First-principles data

OI-TiO2 (Pbca) was studied in DFT-r2SCAN, where its unit cell volume (24 atoms) equals 221.8 Å³ and its volume per atom equals 9.240 Å³.
Within DFT-r2SCAN, PdNiSi (P4/nmm) is found to have a unit cell volume (6 atoms) of 75.40 Å³.
Ge4As3P (I4mm) was studied in DFT-r2SCAN, where its unit cell volume equals 315.5 Å³ and its number of formula units Z equals 2.
Within PBE+D3, HgPbSe2 (P3m1) is found to have a unit cell volume of 135.6 Å³ and a number of formula units Z of 1.